Formula	Symmetry	Functional	Remark	Total magnetic moment per formula unit [μB]
K6NaCrAs4	Pmn21	PBE	another spin order may be lower	1.00